First-principles data

Crystal & Symmetry & Case & Functional & Remark & Result & experiment \\
\hline
orthorhombic SnGa4O7 & Pmn21 & calculated at 600 K & r²SCAN & - & lattice thermal conductivity (a) 1.7 W/(m K); lattice thermal conductivity (b) 1.8 W/(m K); lattice thermal conductivity (c) 2.0 W/(m K) & - \\
tetragonal Bi2VTi4 & I4/mcm & - & r²SCAN & - & reflectance (450 nm) 51 %; reflectance (550 nm) 54 %; reflectance (633 nm) 54 %; reflectance (650 nm) 55 % & - \\
L12 CrPt3 & Pm-3m & at 600 K & r²SCAN & - & median free path (heat carriers) 8.2 nm; median speed (heat carriers) 2.0 km/s; median lifetime (heat carriers) 3.9 ps & - \\
CaNiIrP2 & I-4m2 & - & r²SCAN & - & field gradient Vzz (Ca) -0.94 ×10²¹ V/m²; field gradient's asymmetry (Ca) 0.00; quadrupole coupling size (Ca) 0.928 MHz; highest NQR line (Ca) 0.199 MHz; field gradient Vzz (Ni) 3.20 ×10²¹ V/m²; field gradient's asymmetry (Ni) 0.00 & - \\
KPaOS2 & P4/mmm & - & HSE06 & - & calculated band gap 2.34 eV & - \\
hexagonal CsF5 & P63/mmc & - & r²SCAN & - & mean Bader basin volume (Cs) 34.6 Å³; mean Bader basin volume (F) 15.8 Å³ & - \\
triclinic Ag2S2O7 & P-1 & (010) slab, O termination above O, from the bulk band edges & HSE06 & - & surface electron affinity 3.93 eV & - \\
monoclinic IrSiS & P21/c & S vacancy (V_S) & DD-RSH-CAM & - & transition level above valence band (+2/+1) 0.43 eV; transition level below conduction band (+2/+1) 1.19 eV; transition level above valence band (+1/0) 0.56 eV; transition level below conduction band (+1/0) 1.06 eV; transition level above valence band (0/-1) 1.21 eV; transition level below conduction band (0/-1) 0.41 eV & - \\
Mg2PuIrO8 & Cmmm & - & r²SCAN & - & energy above hull 37 meV/atom; cohesive energy 5.15 eV/atom; density 7.39 g/cm³; formation energy with spin-orbit coupling -2.167 eV/atom & - \\
ZnIn3Ga3Ge2 & P-62m & - & r²SCAN & - & electrons per atom (filled shells, Ga 4s) 1.4; band centre from the Fermi level (filled shells, Ga 4s) -5.33 eV; electrons per atom (filled shells, Ga 4p) 2.0; band centre from the Fermi level (filled shells, Ga 4p) -4.16 eV; electrons per atom (filled shells, Ge 4s) 1.5; band centre from the Fermi level (filled shells, Ge 4s) -7.96 eV & - \\
trigonal Pt2TlSe3 & P-3m1 & H interstitial (H_i), at the allowed chemical potentials that minimize its formation energy & r2SCAN with HSE06 band edges & - & formation energy with Fermi level in mid gap 1.80 eV & - \\
cubic MnV6Si & Pm-3 & - & r²SCAN & - & reflectance (450 nm) 57 %; reflectance (550 nm) 63 %; reflectance (633 nm) 64 %; reflectance (650 nm) 65 % & - \\
Zr3NiO & Cmcm & at 300 K & r²SCAN & - & cubic forces at classical thermal displacements percent of harmonic 16; four phonon percent of heat carrying phonons scattering 4; tunnelling percent of conductivity 3 & - \\
triclinic C10H12Br10S8 & P-1 & - & r2SCAN+rVV10 & - & elastic constant (C11) 22.5 GPa; elastic constant (C12) 11.1 GPa; elastic constant (C13) 6.2 GPa; elastic constant (C22) 18.4 GPa; elastic constant (C23) 3.5 GPa; elastic constant (C33) 26.4 GPa & - \\
monoclinic Bi2CeCs2S6 & C2/m & - & r2SCAN+rVV10 shifted to the HSE06 gap & - & calculated onset above band gap 0.42 eV; onset of direct absorption at 10 per μm 2.98 eV; direct absorption at 589 nm 0.00 per μm; efficiency of an ideal solar cell 0.5 μm thick by direct absorption 12.1 % & - \\
RhCo3 & Imm2 & - & PBEsol & - & lattice constant a 2.560 Å; lattice constant b 8.117 Å; lattice constant c 4.364 Å; density 10.24 g/cm³; mean distance to the nearest neighbour 2.478 Å & - \\
orthorhombic Lu2SrO4 & Pnma & - & r²SCAN & - & hole mass (along c) 2.6 m_e; hole mass (along a) 2.9 m_e; hole mass (along b) 3.3 m_e & - \\
Cs2H2FBr3 & Fmm2 & on the lattice of Cs2H2FCl3 & HSE06 & - & calculated band gap 5.29 eV & - \\
TlGdP2Se6 & P21 & - & r2SCAN+rVV10 & - & mean Bader charge (Tl) 0.61 e; mean Bader charge (Gd) 1.87 e; mean Bader charge (P) 0.42 e; mean Bader charge (Se) -0.55 e & - \\
tetragonal CuBiOS & P4/nmm & electron carriers & r2SCAN with spin–orbit coupling & The undoped crystal's own electrons and holes change the coefficient by 10 μV/K or more up to 10¹⁹ per cm³ at 600 K and up to 10¹⁹ at 900 K, and the second set's often at heavier doping and lower temperature too. Those values hang on the gap, and on giving electrons and holes the same relaxation time. r2SCAN usually makes a gap too narrow. HSE06 gives these bands a gap of 0.97 eV & highest power factor over relaxation time (with a coefficient of at least 100 microvolt per K, 300 K) 2.0 ×10¹⁰ W/(m K² s); highest power factor over relaxation time (with a coefficient of at least 100 microvolt per K, 600 K) 14 ×10¹⁰ W/(m K² s) & - \\
cuspidine-type Ga2Pr4O9 & - & - & r2SCAN with HSE06 band edges & - & p type limit above valence band 1.27 eV; n type limit below conduction band 0.91 eV & - \\
triclinic YS2Cl2 & P-1 & - & r2SCAN+rVV10 & - & hole mass (at 17° from [101]) 6.1 m_e; hole mass (at 12° from [10−1]) 8.7 m_e & - \\
tetragonal In6PdLa & P4/mmm & - & r²SCAN & - & states at the Fermi level per eV per atom of its element (La 5d) 0.41; states at the Fermi level per eV per atom of its element (La 4f) 0.19; states at the Fermi level per eV per atom of its element (Pd 4d) 0.12; states at the Fermi level per eV per atom of its element (In 5s) 0.069; states at the Fermi level per eV per atom of its element (In 5p) 0.20 & - \\
U2Rh2In & P4/mbm & - & r²SCAN & - & volume 21.1 Å³ per atom & - \\
tetragonal Sn4Ag3CaSr2 & P-4m2 & - & r²SCAN & - & states at the Fermi level per eV per atom of its element (Sr 4d) 0.35; states at the Fermi level per eV per atom of its element (Ca 3d) 0.41; states at the Fermi level per eV per atom of its element (Ag 4d) 0.073; states at the Fermi level per eV per atom of its element (Sn 5s) 0.044; states at the Fermi level per eV per atom of its element (Sn 5p) 0.76 & - \\
theta-Al2O3 & - & F–Mg defect pair (F_O–Mg_Al) & PBE0 & - & transition level above valence band (+1/0) 0.53 eV; transition level above valence band (0/-2) 6.82 eV & - \\
CaSnO3 & Pnma & at 300 K & r²SCAN & - & lattice thermal conductivity (a) 6.5 W/(m K); lattice thermal conductivity (b) 6.9 W/(m K); lattice thermal conductivity (c) 6.8 W/(m K) & thermal conductivity = 0.0333 W/(cm K) (338.6 K, specimen density 5.08 g/cm3, 0.57% water absorption) \\
312 MAX phase Ti3GeC2 & - & - & SCAN & - & bulk modulus 191 GPa & bulk modulus = 169 GPa (sound velocities) \\
monoclinic Pb2O3(100)/trigonal BaMg2Sb2(10-11) stack & - & - & r2SCAN+rVV10 & - & work of separation 0.896 J/m²; shortest distance across 1.93 Å; interface dipole 0.363 eV & - \\
triclinic MgMnVP2O8F2 & P1 & - & r2SCAN+U & - & mean electron effective mass 47.00 electron masses & - \\
triclinic Al3CuSe5 & P1 & hole-type charge carriers & HSE06 with spin–orbit coupling & - & Seebeck coefficient at 600 K (doping 1e+18 per cm³) 691 μV/K; Seebeck coefficient at 600 K (doping 1e+19 per cm³) 493 μV/K; Seebeck coefficient at 600 K (doping 1e+20 per cm³) 303 μV/K; Seebeck coefficient at 600 K (doping 1e+21 per cm³) 148 μV/K & - \\
hexagonal AuGe & P63/mmc & - & MACE-MPA-0 (machine-learned potential) & - & volume 20.4 Å³ per atom & - \\